Calculated properties

Within GFN1-xTB (tight binding), rock-salt TiC [Fm-3m] is found to have a conventional cell volume of 78.38 Å³, a number of atoms in the cell of 8 and a volume per atom of 9.797 Å³.

Pt2Mo-type Ni2V was studied in DFT-LDA, where its conventional cell volume (6 atoms) equals 63.87 Å³.

cubic SrHfO3 [Pm-3m] was studied in DFT (PBEsol), where its conventional cell volume equals 68.71 Å³ and its number of formula units Z equals 1.

Within r²SCAN+rVV10, Nb2CTeS [P3m1] is found to have a conventional cell volume (Z = 1) of 88.65 Å³.

Within BLYP, ZnEuGeS4 [Fddd] is found to have a conventional cell volume (224 atoms) of 5593 Å³.

Ba3SrPt3 [R-3] was studied in r2SCAN meta-GGA, where its conventional cell volume (hexagonal axes, Z = 6) equals 1431 Å³.

Within vdW-DF-cx, LaGeBi [Cmcm] is found to have a conventional cell volume (Z = 4) of 331.7 Å³.

potassium peroxydicarbonate [R-3c] was studied in DFT (PBEsol), where its conventional cell volume (hexagonal axes, 30 atoms) equals 527.8 Å³.

Within r²SCAN+rVV10, aluminum niobium molybdenum oxide (AlNbMoO7) [P2/c] is found to have a conventional cell volume of 431.2 Å³ and a number of formula units Z of 4.

BaCaAu2P2 [P-3m1] was studied in DFT (PBEsol), where its conventional cell volume equals 134.1 Å³ and its number of atoms in the cell equals 6.

Within r2SCAN meta-GGA, intermetallic ScMg4Zn7 [P3m1] is found to have a conventional cell volume (12 atoms) of 202.7 Å³.

Within r2SCAN meta-GGA, Zr3Pt2LiZn3 [P-62m] is found to have a conventional cell volume (9 atoms) of 155.0 Å³.

nickel germanide (Ni9Ge) [Pmmm] was studied in r2SCAN meta-GGA, where its conventional cell volume (10 atoms) equals 108.2 Å³.

Within DFT (PBEsol), TiAuGa [F-43m] is found to have a conventional cell volume of 217.6 Å³ and a number of atoms in the cell of 12.

Within rVV10, lithium osmium chloride (Li2OsCl6) [R-3] is found to have a conventional cell volume (hexagonal axes) of 564.7 Å³ and a number of formula units Z of 3.

half-Heusler NiYSb was studied in AM05+U, where its conventional cell volume equals 240.8 Å³, its number of formula units Z equals 4 and its volume per atom equals 20.07 Å³.